ordered Zr0.5Ti1.5InN in P3m1, No. 156 / r²SCAN / conventional cell volume 121.0 Å³ / number of atoms in the cell 8
SrTaN2 in P4/nmm, No. 129 / r²SCAN / cell volume 126.7 Å³ / number of formula units Z 2
Zr6RuSi2 in P-62m, No. 189 / r²SCAN / cell volume 177.3 Å³ / number of atoms in the cell 9
A15 Mo3Pt in Pm-3n, No. 223 / HISS / volume of the unit cell (Z = 2) 120.7 Å³
Hf3Ti5Ru2 in P1, No. 1 / PET-MAD-S 1.6 (machine-learned potential) / unit-cell volume 176.1 Å³ / number of formula units Z 1
KSr2Ca2Ta3S12 in I-42d, No. 122 / r²SCAN / cell volume V (80 atoms) 2318 Å³
Ta2CuAl in Pmmm, No. 47 / PET-OMat-S (machine-learned potential) / cell volume V 63.71 Å³ / number of formula units Z 1
Cd2Hf3S8 in P4_332, No. 212 / r2SCAN+rVV10 / unit-cell volume (52 atoms) 1231 Å³